First-principles data

LaMgNbO₆Sr in I-4, tetragonal | DFT (r2SCAN) | unit cell volume (Z = 2) 252.2 Å³
Rb₂S₄ScY in P-3m1, trigonal | r2SCAN+D3(BJ) | volume of the unit cell (8 atoms) 203.0 Å³